Calculated properties

Cu3Ga2P4 (space group Amm2) by r²SCAN+rVV10 → cell volume (144 atoms) 2406 Å³
lithium tin bromide Li2SnBr6 (space group #148) by r²SCAN+rVV10 → cell volume (hexagonal axes) 719.3 Å³, number of formula units Z 3
La2OSeF2 (space group #166) by GGA-PBEsol → cell volume (hexagonal axes, Z = 6) 646.8 Å³, volume per atom 17.97 Å³
BaCuSF (barium copper sulfur fluoride) (space group #129) by RPBE → cell volume (8 atoms) 162.1 Å³